Calculated properties

CdZnS₂ (space group P-4m2, tetragonal) by MACE-MPA-0+D3(BJ) (machine-learned potential) => volume of the conventional unit cell 88.75 Å³, number of formula units Z 1
YGaBr₆ (space group Fm-3m, cubic) by LAK => cell volume V (32 atoms) 1218 Å³
Mn₂Al₅Ga (space group Cmmm, orthorhombic) by DFT (r2SCAN) => unit cell volume 223.7 Å³, number of formula units Z 2
ScY (space group R-3m, rhombohedral) by DFT (PBE) => unit cell volume (hexagonal axes, Z = 3) 170.0 Å³
ordered Ba₀.₅Sr₁.₅CuAsO (space group Pm, monoclinic) by hybrid DFT (HSE06) => conventional cell volume 221.5 Å³, number of atoms in the cell 10
Ni2Si (space group Pnma) by BEEF-vdW => unit cell volume 133.9 Å³, number of atoms in the cell 12
V₂MoGe₂ (space group P4/mbm, tetragonal) by PET-OMAD-S (machine-learned potential) => unit cell volume 141.0 Å³, number of formula units Z 2, volume per atom 14.10 Å³
silicon diselenide (space group I-42d, tetragonal) by DFT (PBEsol) => cell volume (Z = 4) 304.6 Å³, volume per atom 25.38 Å³
Pb₂CGe (space group R3m, rhombohedral) by PET-OMat-S (machine-learned potential) => unit cell volume (hexagonal axes) 313.5 Å³, number of atoms in the cell 12
Sb (space group Pm-3m) by MACE-MPA-0 (machine-learned potential) => volume of the conventional unit cell (1 atom) 29.97 Å³, volume per atom 29.97 Å³
Ac₂YTl₃Te₆ (space group C2/m, monoclinic) by hybrid DFT (HSE06) => unit cell volume (24 atoms) 930.7 Å³
MgZn₃S₂Se₂ (space group Fmm2, orthorhombic) by PBE+D3(BJ) => unit-cell volume 703.4 Å³, number of formula units Z 4